Crystal	Space group	Functional	Result
rhombohedral Co2Rh4GaGe (cobalt rhodium gallium germanide)	R-3m, No. 166	PBE	density 10.37 g cm⁻³; E_hull (compound itself excluded from the hull) 74 meV atom⁻¹; cohesive energy of the solid 5.17 eV atom⁻¹; DOS(EF) 0.78 per eV per atom
La3YN4	R-3m	r2SCAN	density 6.62 g cm⁻³; E_hull (compound itself excluded from the hull) 35 meV atom⁻¹; cohesive energy of the solid 5.98 eV atom⁻¹